Calculated properties

Formula; Symmetry; Functional; Remark; Result
As4Cr3Ru; No. 10; PBEsol; another spin order may be lower; magnetic moment per formula unit 7.41 μB
U3ON2; C2/m; r2SCAN; -; net magnetic moment 0.00 μB/formula unit
AuGa; No. 62; PBEsol; -; magnetic moment per formula unit 0.00 μB
Be2F6KLi; No. 4; r2SCAN+rVV10; -; magnetic moment 0.00 μB/formula unit
MnNiPtV; No. 47; r2SCAN; -; magnetic moment 1.82 μB/formula unit
Na2BaAg2Se3; P-4m2; r2SCAN+rVV10; -; magnetic moment 0.00 μB/formula unit
WCo2; I4/mmm; PBEsol; other calculations of this phase find no net moment; magnetic moment 2.12 μB/formula unit
In2MgS2Se2; No. 74; r2SCAN+rVV10; -; total magnetic moment per formula unit 0.00 μB
La2UO6; Fddd; HSE06; -; net moment m per formula unit 0.00 Bohr magnetons
Mo3O8Zn2; No. 186; r2SCAN+U; -; net moment 0.00 μB/formula unit
C2CaCuO6; No. 2; r2SCAN; -; magnetic moment 1.0 μB/formula unit
GeMgMn; No. 189; r2SCAN; -; magnetic moment 0.00 μB/formula unit
Fe3Si; No. 225; PBEsol; -; net magnetic moment 4.72 μB/formula unit
Cs2GeMn6S5; No. 42; HSE06; -; magnetic moment 0.00 μB/formula unit
PdSnTi6; No. 200; r2SCAN; -; magnetic moment 0.50 μB/formula unit
Ca2CrO8V2; No. 12; PBE+U; another spin order may be lower; net magnetic moment 4.00 μB/formula unit